With AMSET without the carriers' screening of phonons (r2SCAN's bands fitted to HSE06's, with spin-orbit coupling), we obtain for CuZn2Au3Si2Te8 (P2) a fraction of hole scattering due to polar phonons in the pure crystal at 600 K of 87 %, an AMSET p-type PF_best/PF_worst at 600 K and the optimal doping for the best axis of 1.6, a doping-optimised p-type AMSET power factor along the most favourable axis at 600 K of 3.5 μW/(cm K²), an AMSET-predicted p-type electrical conductivity at a carrier density of 10¹⁹ cm⁻³ and T = 600 K of 3 S/cm and a μh (p = 10¹⁹ cm⁻³, 600 K, AMSET) of 2 cm²/Vs. Calculations on thorium oxide telluride (P4/nmm, no. 129) with AMSET without the carriers' screening of phonons (r2SCAN's bands fitted to HSE06's, with spin-orbit coupling) yield a fraction of hole scattering due to polar phonons in the pure crystal at 600 K of 99 %, an AMSET p-type PF_best/PF_worst at 600 K and the optimal doping for the best axis of 4.0, a doping-optimised p-type AMSET power factor along the most favourable axis at 600 K of 6.9 μW/(cm K²), an AMSET-predicted p-type electrical conductivity at a carrier density of 10¹⁹ cm⁻³ and T = 600 K of 89 S/cm and a μh (p = 10¹⁹ cm⁻³, 600 K, AMSET) of 48 cm²/Vs. Calculations on ScSbTe₃ (Pnma, no. 62) with AMSET without the carriers' screening of phonons (r2SCAN's bands fitted to HSE06's, with spin-orbit coupling) yield a fraction of hole scattering due to polar phonons in the pure crystal at 600 K of 97 %, an AMSET p-type PF_best/PF_worst at 600 K and the optimal doping for the best axis of 39.6, a doping-optimised p-type AMSET power factor along the most favourable axis at 600 K of 20.5 μW/(cm K²), an AMSET-predicted p-type electrical conductivity at a carrier density of 10¹⁹ cm⁻³ and T = 600 K of 12 S/cm and a μh (p = 10¹⁹ cm⁻³, 600 K, AMSET) of 7 cm²/Vs. With AMSET without the carriers' screening of phonons (r2SCAN's bands fitted to HSE06's, with spin-orbit coupling), we obtain for rhodium tantalum oxide (RhTaO₄) (I4₁md, no. 109) a fraction of hole scattering due to polar phonons in the pure crystal at 600 K of 98 %, an AMSET p-type PF_best/PF_worst at 600 K and the optimal doping for the best axis of 1.2, a doping-optimised p-type AMSET power factor along the most favourable axis at 600 K of 4.3 μW/(cm K²), an AMSET-predicted p-type electrical conductivity at a carrier density of 10¹⁹ cm⁻³ and T = 600 K of 4 S/cm and a μh (p = 10¹⁹ cm⁻³, 600 K, AMSET) of 3 cm²/Vs.